Within HSE06, orthorhombic CsCu2I3 (Cmcm) is found to have an electronic dielectric constant of 4.00, a RI of 2.00, an optical anisotropy Δn of 0.066, a R (below E_g) of 0.111 and an electronic polarizability of 24.3 Å³ per formula unit.
monoclinic S4Sn3 (C2/m) was studied in r2SCAN and r2SCAN+rVV10, where its electronic dielectric constant equals 13.1, its ionic permittivity equals 23.6, its RI equals 3.63, its optical anisotropy Δn equals 0.242, its R (below E_g) equals 0.322 and its electronic polarizability equals 32.4 Å³ per formula unit.
In experiments on FePO4·2H2O (P21/c), the refractive index is 1.728 (phosphosiderite, at 589 nm) and the size of the birefringence is 0.046 (phosphosiderite, at 589 nm). Within HSE06, metastrengite (FePO4·2H2O) is found to have an electronic dielectric constant of 2.89, a RI of 1.70, an optical anisotropy Δn of 0.045, a R (below E_g) of 0.067 and an electronic polarizability of 10.5 Å³ per formula unit.
monoclinic RbVO2(SO4)·3H2O (P21) was studied in r2SCAN, where its electronic dielectric constant equals 2.61, its ionic permittivity equals 3.54, its RI equals 1.62, its optical anisotropy Δn equals 0.088, its R (below E_g) equals 0.056 and its electronic polarizability equals 16.3 Å³ per formula unit.
Within HSE06, on the structure from r2SCAN, trigonal Ca2O3V (P-3m1) is found to have an electronic dielectric constant of 4.08.
orthorhombic Cs2S4Zn3 (Ibam) was studied in HSE06, where its electronic dielectric constant equals 4.28, its RI equals 2.07, its optical anisotropy Δn equals 0.117, its R (below E_g) equals 0.121 and its electronic polarizability equals 28.1 Å³ per formula unit.
In the lab, Al4CO4 (orthorhombic) shows a refractive index of 1.985 (at 589 nm, least principal value). Al4CO4 (Cmc21) was studied in HSE06, where its electronic dielectric constant equals 3.07, its RI equals 1.75, its optical anisotropy Δn equals 0.029, its R (below E_g) equals 0.075 and its electronic polarizability equals 10.9 Å³ per formula unit.
Within r2SCAN, orthorhombic yttrium indate (YInO3) (Pnma) is found to have an electronic dielectric constant of 4.22, an ionic permittivity of 31.7, a RI of 2.06, an optical anisotropy Δn of 0.046, a R (below E_g) of 0.119 and an electronic polarizability of 7.99 Å³ per formula unit.
LaMoO4 (I41/a) was studied in HSE06, where its electronic dielectric constant equals 4.44, its RI equals 2.11, its optical anisotropy Δn equals 0.028, its R (below E_g) equals 0.127 and its electronic polarizability equals 10.9 Å³ per formula unit.
Within HSE06, tetragonal FNdSe (P4/nmm) is found to have an electronic dielectric constant of 5.84, a RI of 2.42, an optical anisotropy Δn of 0.340, a R (below E_g) of 0.172 and an electronic polarizability of 8.61 Å³ per formula unit.
Within HSE06, SrHf(PO4)2 (C2/m) is found to have an electronic dielectric constant of 2.74, a RI of 1.65, an optical anisotropy Δn of 0.017, a R (below E_g) of 0.061 and an electronic polarizability of 14.6 Å³ per formula unit.
Within HSE06, monoclinic iridium(V) fluoride (IrF5) (C2/c) is found to have an electronic dielectric constant of 3.06, a RI of 1.75, an optical anisotropy Δn of 0.200, a R (below E_g) of 0.074 and an electronic polarizability of 7.34 Å³ per formula unit.
Within r2SCAN+U and HSE06, BaMoOF4 (Pbcm) is found to have an electronic dielectric constant of 3.81, an ionic permittivity of 8.23, a RI of 1.95, an optical anisotropy Δn of 0.824, a R (below E_g) of 0.104 and an electronic polarizability of 12.0 Å³ per formula unit.
monoclinic S3SeSi2 (Cm) was studied in r2SCAN and r2SCAN+rVV10, where its electronic dielectric constant equals 4.11, its ionic permittivity equals 1.16, its RI equals 2.03, its optical anisotropy Δn equals 0.391, its R (below E_g) equals 0.115 and its electronic polarizability equals 18.5 Å³ per formula unit.
monoclinic C2Cl2O4Pb2 (C2/m) was studied in r2SCAN, where its electronic dielectric constant equals 4.23, its ionic permittivity equals 27.3, its RI equals 2.06, its optical anisotropy Δn equals 0.159, its R (below E_g) equals 0.119 and its electronic polarizability equals 20.4 Å³ per formula unit.
Lu15ScO24 (C2) was studied in HSE06, where its electronic dielectric constant equals 3.65, its RI equals 1.91, its optical anisotropy Δn equals 0.002, its R (below E_g) equals 0.098 and its electronic polarizability equals 61.6 Å³ per formula unit.